Simulation summary

## WSe3O12 [C2]
PBEsol results
unit cell volume (Z = 2): 313.7 Å³

## Nb8V2Re4O7 (niobium vanadium rhenium oxide) [P4/mmm, tetragonal]
r2SCAN results
unit cell volume (21 atoms): 273.6 Å³

## ZrPdSi4 (zirconium palladium silicide) [Amm2, orthorhombic]
PBEsol results
unit cell volume: 183.4 Å³
number of atoms in the cell: 12

## Th2OsBr2 (thorium osmium bromide) [R-3m, rhombohedral]
rev-vdW-DF2 results
unit cell volume (hexagonal axes, Z = 3): 451.4 Å³

## MgHg3STe3 [Amm2, orthorhombic]
HSE06 results
unit cell volume: 518.5 Å³
number of formula units Z: 2
volume per atom: 32.41 Å³

## cesium orthoborate (Cs3BO3) [P63/m, hexagonal]
r²SCAN+rVV10 results
unit cell volume: 321.0 Å³
number of formula units Z: 2
volume per atom: 22.93 Å³

## Ti4V4Re2O25 [P-1]
r²SCAN+rVV10 results
unit cell volume: 531.0 Å³
number of atoms in the cell: 35
volume per atom: 15.17 Å³

## SbNO [I212121, orthorhombic]
HSE06 results
unit cell volume (Z = 4): 246.6 Å³

## Be3PbS4 (beryllium lead sulfide) [P-43m, cubic]
MS-PBEl results
unit cell volume (Z = 1): 154.0 Å³

## Be2BPS6 [C2, monoclinic]
HSEsol results
unit cell volume: 318.6 Å³
number of formula units Z: 2

## scandium(III) oxide (Sc2O3) [R-3, rhombohedral]
r²SCAN+rVV10 results
unit cell volume (hexagonal axes): 365.9 Å³
number of atoms in the cell: 30

## Ba2Sr3O5 [P-3m1]
r2SCAN results
unit cell volume: 1125 Å³
number of formula units Z: 6

## Ba2Al3GaO8 [P3]
HSE06 results
unit cell volume: 212.5 Å³
number of formula units Z: 1

## ordered Cd0.5Zn0.5Se [P-4m2, tetragonal]
PET-MAD-S 1.6 (machine-learned potential) results
unit cell volume (4 atoms): 102.5 Å³

## PbSi2Ge2C5 [R3m]
PET-OMat-S (machine-learned potential) results
unit cell volume (hexagonal axes, Z = 3): 380.4 Å³

## KI2 [R-3m]
LDA results
unit cell volume (hexagonal axes): 872.1 Å³
number of atoms in the cell: 18

## Be5Al3B4 (beryllium aluminum boride) [P-4m2, tetragonal]
PBE results
unit cell volume (Z = 1): 116.3 Å³

## Ge5SSe2Te2 [Cm, monoclinic]
HSE06 results
unit cell volume: 493.3 Å³
number of formula units Z: 2
volume per atom: 24.66 Å³

## MgNb2O4 (magnesium niobium oxide) [Pbcn, orthorhombic]
PBEsol results
unit cell volume (28 atoms): 309.4 Å³

## Cr3PtN (chromium platinum nitride) [P-4m2, tetragonal]
r2SCAN results
unit cell volume: 61.90 Å³
number of formula units Z: 1

## Rb3PdAuO4 (rubidium palladium gold oxide) [Cmcm, orthorhombic]
r2SCAN results
unit cell volume (Z = 4): 712.1 Å³

## trifluorobromomethane (CBrF3) [Cmc21, orthorhombic]
HSE06+D3 results
unit cell volume (20 atoms): 374.7 Å³

## La-Fe-Au compound La3Fe2Au2 [C2/m, monoclinic]
PET-OMat-S (machine-learned potential) results
unit cell volume: 337.1 Å³
number of formula units Z: 2
volume per atom: 24.08 Å³

## LiLuSTe [P3m1, trigonal]
WC results
unit cell volume: 100.0 Å³
number of formula units Z: 1
volume per atom: 25.01 Å³

## Pb2Sb2Te5 [Cm, monoclinic]
SevenNet-l3i5 (machine-learned potential) results
unit cell volume (Z = 2): 653.5 Å³

## V4SnC2Se [P-6m2, hexagonal]
r2SCAN results
unit cell volume: 103.1 Å³
number of atoms in the cell: 8

## In5P2Sb3 [Imm2]
PET-OMAD-S (machine-learned potential) results
unit cell volume: 610.4 Å³
number of formula units Z: 2

## BaPb2Sc4O9 (barium lead scandium oxide) [R-3m, rhombohedral]
PBEsol results
unit cell volume (hexagonal axes): 665.6 Å³
number of formula units Z: 3

## ZrNi2Si6 (zirconium nickel silicide) [Immm, orthorhombic]
SevenNet-l3i5 (machine-learned potential) results
remark: doubtful: it relaxed to a cell whose proportions differ from the given one's by over 8%
unit cell volume (Z = 2): 265.0 Å³

## Rb3AgSi4 (rubidium silver silicide) [Pmmn, orthorhombic]
r2SCAN results
unit cell volume: 515.8 Å³
number of atoms in the cell: 16

## Zr3GeO8 [P4/mmm]
SevenNet-l3i5 (machine-learned potential) results
unit cell volume: 131.1 Å³
number of formula units Z: 1

## NaLi11Cu6Sn6 [P3m1]
r²SCAN+rVV10 results
unit cell volume: 372.7 Å³
number of formula units Z: 1